{"formula": "LuAlC", "sg": "Cmcm", "xc": "PBEsol", "mean density of states in a window of roughly ±0.2 eV centred on EF [states/eV per atom]": 0.123}
{"formula": "NbW2Au3", "sg": "P4/mmm", "case": "lattice parameters set to NbW2Ir3 values", "xc": "HSE06", "mean density of states in a window of roughly ±0.2 eV centred on EF [states/eV per atom]": 0.683}
{"formula": "BiSb2Te4", "sg": "R-3m", "xc": "r2SCAN+rVV10", "remark": "doubtful", "mean density of states in a window of roughly ±0.2 eV centred on EF [states/eV per atom]": 0.509}
{"formula": "PbGe2Si2", "sg": "R3m", "case": "lattice parameters set to SnGe2Si2 values", "xc": "optB86b-vdW", "mean density of states in a window of roughly ±0.2 eV centred on EF [states/eV per atom]": 0.073}
{"formula": "FeHgO", "sg": "C2/m", "case": "spins ferromagnetic", "xc": "vdW-DF-C09", "mean density of states in a window of roughly ±0.2 eV centred on EF [states/eV per atom]": 0.591, "spin polarization near the Fermi level [%]": -38.01, "largest atomic spin magnetic moment [Bohr magnetons]": 2.650}
{"formula": "TiPdGe", "sg": "P63/mmc", "xc": "HSE06", "remark": "doubtful", "mean density of states in a window of roughly ±0.2 eV centred on EF [states/eV per atom]": 0.626}
{"formula": "Pd3ZrSSe4", "sg": "P3m1", "xc": "HSE06", "mean density of states in a window of roughly ±0.2 eV centred on EF [states/eV per atom]": 0.361}
{"formula": "AgScPt2Ga2", "sg": "P-3m1", "xc": "SCAN", "mean density of states in a window of roughly ±0.2 eV centred on EF [states/eV per atom]": 0.339}
{"formula": "Ir2Rh", "sg": "Immm", "xc": "HISS", "mean density of states in a window of roughly ±0.2 eV centred on EF [states/eV per atom]": 0.638, "mean Fermi velocity ⟨vF⟩ [10⁵ m/s]": 7.170}
{"formula": "HfPtAg", "sg": "I4mm", "xc": "LDA", "mean density of states in a window of roughly ±0.2 eV centred on EF [states/eV per atom]": 0.346, "mean Fermi velocity ⟨vF⟩ [10⁵ m/s]": 5.661}
{"formula": "Zr2RuPt3Si4", "sg": "P-4m2", "case": "under 10 GPa", "xc": "r2SCAN", "mean density of states in a window of roughly ±0.2 eV centred on EF [states/eV per atom]": 0.321}
{"formula": "ZnGa2GeO6", "sg": "P-6m2", "xc": "MS2", "mean density of states in a window of roughly ±0.2 eV centred on EF [states/eV per atom]": 0.067}
{"formula": "RhCo4Al5 (110)", "sg": "P4/mmm", "case": "d_slab = 8.1 Å", "xc": "HSE06", "mean density of states in a window of roughly ±0.2 eV centred on EF [states/eV per atom]": 0.248}
{"formula": "ZrTiPd2", "case": "(110) film, about 13 Å thick (on the ordered crystal's own axes), with Pt for the outermost Pd", "xc": "r2SCAN", "mean density of states in a window of roughly ±0.2 eV centred on EF [states/eV per atom]": 0.873}
{"formula": "ordered W0.25Mo0.75", "sg": "P2/m", "case": "ε = +1.5% along [001], all other strain components zero", "xc": "r2SCAN", "mean density of states in a window of roughly ±0.2 eV centred on EF [states/eV per atom]": 0.531, "mean Fermi velocity ⟨vF⟩ [10⁵ m/s]": 7.463, "E_strained − E_unstrained [meV per atom]": 4.853, "uniaxial stress (tension positive) [GPa]": 6.831}
{"formula": "ZrW3", "sg": "Immm", "xc": "r2SCAN", "mean density of states in a window of roughly ±0.2 eV centred on EF [states/eV per atom]": 0.657, "mean Fermi velocity ⟨vF⟩ [10⁵ m/s]": 5.134}